Compound & Symmetry & Theory & Result \\
\hline
CuFeZn4 & Cmmm, orthorhombic & DFT (r2SCAN) & unit-cell volume (Z = 2) 156.8 Å³ \\
CaSiSr & Pnma, orthorhombic & DFT (r2SCAN) & unit cell volume 363.5 Å³; number of formula units Z 4; volume per atom 30.29 Å³ \\
BiMg4P2Rb & R-3m, rhombohedral & SOGGA & cell volume (hexagonal axes, 24 atoms) 633.3 Å³; volume per atom 26.39 Å³ \\
As2HgK4 & R-3m, rhombohedral & DFT (PBEsol) & unit cell volume (hexagonal axes) 783.4 Å³; number of atoms in the cell 21; volume per atom 37.30 Å³ \\
Si2Sr & P-3m1, trigonal & PET-OMat-S (machine-learned potential) & unit cell volume 70.76 Å³; number of formula units Z 1 \\
BaBi2Mg2 & P-3m1, trigonal & DFT (PBE) & volume of the unit cell (Z = 1) 174.9 Å³ \\
AlSeCl7 & R3m & r²SCAN+D4 & unit cell volume (hexagonal axes, Z = 3) 826.5 Å³ \\
YPtIn2 & Cmcm & DFT (r2SCAN) & volume of the unit cell (Z = 4) 351.8 Å³; volume per atom 21.99 Å³ \\
2H-S2V & P63/mmc, hexagonal & rVV10 & volume of the unit cell 107.6 Å³; number of formula units Z 2 \\
CsLiI2 & P4/nmm & optB86b-vdW & volume of the unit cell 322.8 Å³; number of formula units Z 2 \\
Rb2PdC2 & P-3m1 & DFT (r2SCAN) & unit cell volume 132.6 Å³; number of atoms in the cell 5; volume per atom 26.51 Å³ \\
orthorhombic GeMgN2 & Pna21, orthorhombic & PET-MAD-S 1.6 (machine-learned potential) & unit-cell volume (Z = 4) 188.1 Å³; volume per atom 11.76 Å³ \\
VRuRhPt & Pmmm & optB88-vdW & volume of the unit cell (4 atoms) 56.73 Å³ \\
Cd5S3Se2 & R3m, rhombohedral & PET-OMat-S (machine-learned potential) & unit-cell volume (hexagonal axes) 828.1 Å³; number of atoms in the cell 30 \\
NbNi2Se2Te & P21/m, monoclinic & r²SCAN+rVV10 & unit-cell volume (Z = 2) 246.2 Å³; volume per atom 20.52 Å³ \\
InAl2P3 & Imm2 & DFT (PBEsol) & cell volume V 262.7 Å³; number of atoms in the cell 12; volume per atom 21.89 Å³ \\